DFT results

Q: What does r2SCAN give for cubic CuFeSc2 in Fm-3m?
A: The real part of the dielectric function at 633 nm is -9.8 and the imaginary part of the dielectric function at 633 nm is 17.